First-principles data

When a (10-1) slab of YCo3O6 (C2/m) (top layer 3 O, then YCo3, from the bulk band edges) is calculated with HSE06 hybrid DFT, the surface IP is 6.58 eV.
When a (100) slab of alpha-Mg2SiO4 is calculated with r2SCAN meta-GGA, the surface IP is 5.84 eV.
We ran HSE06 hybrid DFT on the (010) surface of NaLiCO3 (P1) (ending in Na over O, from the bulk band edges) and found that its surface IP is 5.87 eV.
When a (001) slab of Mg(ClO4)2 (P21/c) (top layer half a plane of O, then half a plane of O, half a plane of Cl, half a plane of O, half a plane of O and Mg, from the bulk band edges) is calculated with r2SCAN meta-GGA, the surface IP is 9.23 eV.
We ran DFT-LDA on the (010) surface of Ag2SnSe2Te (Cmc21) (11.3 Å film) and found that its surface IP is 5.43 eV.
When the (100) surface of GeF3 (Fm-3m) (ending in F over Ge2F4, from the bulk band edges) is calculated with HSE06 hybrid DFT, the surface IP is 9.08 eV.
We ran r2SCAN+rVV10 on a (100) slab of ordered Mg0.25Hg0.75Te (P-43m) and found that its surface IP is 5.53 eV.
When a (10-10) slab of LaInO3 (P63/mmc) (top layer InO2, then La2O2, from the bulk band edges) is calculated with r2SCAN meta-GGA, the surface IP is 5.93 eV.